Calculated properties

At the r2SCAN level, Ni6LaCaCsP6 [P4/nmm, No. 129] shows a conventional cell volume of 512.7 Å³ and a number of atoms in the cell of 30. According to HSE06, BaSrAg2Au2Sn2Se8 [P2] has a volume of the unit cell (16 atoms) of 464.1 Å³. According to MACE-MPA-0+D3(BJ) (machine-learned potential), Al3As2Sb [Pm, No. 6] has a unit-cell volume (Z = 2) of 293.5 Å³. At the GFN1-xTB (tight binding) level, dhcp copper shows a unit cell volume of 55.99 Å³ and a number of atoms in the cell of 4. At the PET-OMat-S (machine-learned potential) level, AuLuGe [P63mc, No. 186] shows a unit-cell volume of 121.6 Å³ and a number of atoms in the cell of 6. At the PBEsol+D3 level, trigonal selenium shows a unit cell volume (3 atoms) of 70.92 Å³ and a volume per atom of 23.64 Å³. According to r2SCAN, Al7Cu4Co [Cmm2, No. 35] has a unit cell volume of 330.3 Å³, a number of formula units Z of 2 and a volume per atom of 13.76 Å³. According to rev-vdW-DF2, PtSn2Se3S3 [P1, No. 1] has a conventional cell volume (9 atoms) of 214.9 Å³. At the r²SCAN+rVV10 level, ZrRuF8 [P21/c] shows a cell volume V (40 atoms) of 478.4 Å³. According to r²SCAN+rVV10, Cs5S2Cl [P212121] has a cell volume (32 atoms) of 1267 Å³. At the r²SCAN+rVV10 level, YO2H2F [P21/m, No. 11] shows a unit-cell volume (Z = 2) of 113.2 Å³ and a volume per atom of 9.430 Å³. At the r2SCAN level, RhSrSi [P213, No. 198] shows a unit cell volume of 271.0 Å³, a number of atoms in the cell of 12 and a volume per atom of 22.58 Å³.